Computed values

With DFT (r2SCAN), we obtain for the orthorhombic Cu3SrO4(120) surface (Cmmm, #65) (terminated by Cu3SrO4 over Cu3SrO4) an empty surface states below conduction bottom of 0.29 eV and a tensile surface stress averaged over directions of 2.7 N/m.